First-principles data

With DFT-PBEsol, we obtain for the (101̄0) surface plane of AlCu₃La₂ (P6₃/mmc, No. 194) (4.8 Å film) a density of states within about 0.2 eV of the Fermi level of 1.082 states/eV per atom. With DFT (r2SCAN), we obtain for Sn₄Sr₃ (Immm, No. 71) a calculated band gap with spin-orbit coupling of 0.00 eV. Calculations on MoTe₂ (molybdenum ditelluride) (P6̄m2, No. 187) with r²SCAN+rVV10 yield an electron density of states mass of 2.5 m_e, an effective density of conduction states at 300 K of 1e+20 per cm³, a distance to the next conduction band of 0.01 eV, a hole mass of 2.0 m_e, a hole density of states mass of 1.6 m_e and an effective density of valence states at 300 K of 5e+19 per cm³. Calculations on PtRh₆Co (C2/m, No. 12) with DFT (r2SCAN) yield an electrons per atom (filled shells, Co 3d) of 7.5, a band centre from the Fermi level (filled shells, Co 3d) of -2.94 eV, an electrons per atom (filled shells, Rh 4d) of 8.2, a band centre from the Fermi level (filled shells, Rh 4d) of -3.03 eV, an electrons per atom (filled shells, Pt 5d) of 8.8 and a band centre from the Fermi level (filled shells, Pt 5d) of -3.91 eV. Calculations on AgAlO2 (Pna21) with r²SCAN shifted to the HSE06 gap yield a refractive index at long wavelengths of 1.89, an electronic permittivity of 3.56, a refractive index at 589 nm of 1.94, a birefringence at long wavelengths of 0.010, a birefringence at 589 nm of 0.016 and an onset of direct absorption at 1 per μm of 2.89 eV. Calculations on NdLaCs₂Se₄ (P2/m, No. 10) with r²SCAN+rVV10 yield a hole mass (along a) of 0.71 m_e, a hole mass (along b) of 0.71 m_e and a hole mass (normal to the ab plane) of 3.5 m_e. With DFT (r2SCAN), we obtain for ordered Hf₀.₅Ti₀.₅N (R3̄m, No. 166) a nearest neighbours (Ti–N) of 2.18 Å and a nearest neighbours (Hf–N) of 2.22 Å. Calculations on the (0001) surface plane of Tc₃MoSc₂ (P6₃/mmc, No. 194) with DFT (r2SCAN) yield a work function of 2.85 eV. Calculations on Hf2Ir2Co2GaAl (P-4m2) (-2.4% biaxial strain in the (001) plane, other dimensions held) with PBEsol+DMFT yield a largest lasting moment of a d shell in the paramagnet of 0.612 μB, a largest instantaneous moment of a d shell of 1.479 μB and a mass enhancement of the quasiparticles of 1.994. Calculations on Sc₅S₇ (C2/m, No. 12) with DFT (r2SCAN) yield a reflectance (450 nm) of 31 %, a reflectance (550 nm) of 24 %, a reflectance (633 nm) of 20 % and a reflectance (650 nm) of 19 %. Calculations on Gd₂CaK₇B₁₅O₃₀ (R32, No. 155) with DFT (r2SCAN) yield a calculated band gap of 4.85 eV. Calculations on IrCoMnSi (F4̄3m, No. 216) with DFT (r2SCAN) (remark: metallic, and in good metals electrons carry most of the heat) yield a bulk over shear modulus of 2.52, a longitudinal sound speed of 5.73 km/s, a transverse sound speed of 2.92 km/s, a mean sound speed of 3.27 km/s, a Debye temperature of 421 K and a minimum lattice thermal conductivity of 1.2 W/(m K). Calculations on Al₃Cu₂La₂ (C2/m, No. 12) with DFT (r2SCAN) yield a width of hyperbolic range of 0.00 eV and a mean interband ε2 from 800 to 2500 nm of 39. With DFT-PBEsol, we obtain for Pt₃Pd₃Ge₈ (P2/m, No. 10) (P2/m order with 0% unlike pairs) a formation energy of -0.37 eV/atom. With DFT (r2SCAN), we obtain for Ga₄ZnRh₃Sr₂ (P4̄m2, No. 115) a wavelength (dip in reflectance) of 550 nm and a reflectance (dip in reflectance) of 53 %. With r²SCAN+rVV10, we obtain for SrP (P6̄2m, No. 189) (at 600 K) a lattice thermal conductivity of 2.8 W/(m K), an isotopically pure lattice thermal conductivity of 2.8 W/(m K), a lattice thermal conductivity in 100 nm grains of 2.0 W/(m K), a lattice thermal diffusivity of 1.9 mm²/s, an isochoric heat capacity of 1.45 MJ/(m³ K) and a heat capacity weighted anharmonic linewidth percent of frequency of 3.3. Calculations on Zn₉Pd₂Y₃ (Immm, No. 71) with DFT (r2SCAN) yield an electrons per atom (filled shells, Y 4d) of 2.6, a band centre from the Fermi level (filled shells, Y 4d) of -2.20 eV, an electrons per atom (filled shells, Pd 4d) of 9.5, a band centre from the Fermi level (filled shells, Pd 4d) of -3.23 eV, an electrons per atom (filled shells, Zn 3d) of 10 and a band centre from the Fermi level (filled shells, Zn 3d) of -7.45 eV. Calculations on ReLu₂C₂ (Pnma, No. 62) with DFT (r2SCAN) yield a mean interband ε2 from 800 to 2500 nm of 17. Calculations on p-type transport in KC₆O₃NH₂Cl₂ (P1̄, No. 2) with HSE06 + SOC yield a Seebeck coefficient at 600 K (doping 1e+18 per cm³) of 690 μV/K, a Seebeck coefficient at 600 K (doping 1e+19 per cm³) of 491 μV/K, a Seebeck coefficient at 600 K (doping 1e+20 per cm³) of 293 μV/K and a Seebeck coefficient at 600 K (doping 1e+21 per cm³) of 100 μV/K. With r²SCAN+rVV10, we obtain for beta-BiKSe₂ a field gradient Vzz (K) of -1.25 ×10²¹ V/m², a field gradient's asymmetry (K) of 0.00, a quadrupole coupling size (K) of 1.83 MHz, a highest NQR line (K) of 0.913 MHz, a field gradient Vzz (Bi) of 1.57 ×10²¹ V/m² and a field gradient's asymmetry (Bi) of 0.00. With DFT (r2SCAN), we obtain for InCaF₃ (R3m, No. 160) an electron effective mass of 0.51 m_e. With r²SCAN+rVV10, we obtain for Zn2O(CN2) (C2/c) a magnetic moment of 0.00 μB/atom. With DFT-PBEsol, we obtain for a nickel-for-niobium substitution (Ni_Nb) (6-fold site) in Nb₃Si₂ (P4/mbm, No. 127) (1 in 18) a substitution energy of 1.34 eV. Calculations on FeNi5 (C2/m) with DFT (r2SCAN) yield an elastic constant (C11) of 377 GPa, an elastic constant (C12) of 149 GPa, an elastic constant (C13) of 113 GPa, an elastic constant (C22) of 358 GPa, an elastic constant (C23) of 117 GPa and an elastic constant (C33) of 408 GPa.